Calculated properties

GaN, Sn dopant on a Ga site neighboring an As dopant on a N site | HSE06 (remark: shallow levels aren't counted) | only stable charge 1 e